First-principles data

Calculations on Ba$_{12}$Ag$_{6}$In in Im$\bar{3}$ with DFT (r2SCAN) yield a volume of the unit cell of 1615 Å³ and a number of formula units Z of 2.
With DFT (PBE), we obtain for LiSi$_{2}$ in P$\bar{3}$m1 a volume of the unit cell of 55.46 Å³, a number of formula units Z of 1 and a volume per atom of 18.49 Å³.
Calculations on YReBeB$_{3}$ in Pbam with DFT (r2SCAN) yield a volume of the unit cell of 262.8 Å³, a number of formula units Z of 4 and a volume per atom of 10.95 Å³.
Calculations on Sn$_{7}$Ge$_{3}$Si$_{2}$ in P3m1 with DFT (r2SCAN) yield a volume of the unit cell of 352.5 Å³ and a number of atoms in the cell of 12.
Calculations on β-manganese sulfide in F$\bar{4}$3m with r²SCANh yield a volume of the unit cell (8 atoms) of 174.2 Å³.
Calculations on InVNAs in R3m with DFT (PBEsol) (remark: doubtful) yield a volume of the unit cell (hexagonal axes, 12 atoms) of 199.5 Å³ and a volume per atom of 16.63 Å³.
Calculations on In$_{4}$PN$_{2}$Sb in Pm with DFT (r2SCAN) yield a volume of the unit cell of 173.4 Å³, a number of atoms in the cell of 8 and a volume per atom of 21.68 Å³.
With DFT (PBEsol), we obtain for Cu$_{5}$NiSn$_{2}$ in I4/mmm a volume of the unit cell of 216.3 Å³ and a number of atoms in the cell of 16.
With DFT (r2SCAN), we obtain for Ti$_{2}$NAs in R3m a volume of the unit cell (hexagonal axes) of 153.9 Å³ and a number of formula units Z of 3.
Calculations on La$_{2}$Pt$_{4}$InCd$_{3}$ in P$\bar{4}$m2 with DFT (PBEsol) yield a volume of the unit cell (Z = 1) of 216.1 Å³.
Calculations on CsTl$_{3}$TiO$_{4}$ in P1 with HSEsol yield a volume of the unit cell of 203.9 Å³ and a number of atoms in the cell of 9.
With hybrid DFT (HSE06), we obtain for Nb$_{5}$In$_{3}$ in Cmmm a volume of the unit cell of 303.1 Å³, a number of formula units Z of 2 and a volume per atom of 18.94 Å³.